Calculated properties

formula; space group; method; remark; adsorption energy E_ads of C at the r2SCAN level [eV]
GaGeMo; P6₁22; r²SCAN; +2.01 eV on another face; 2.30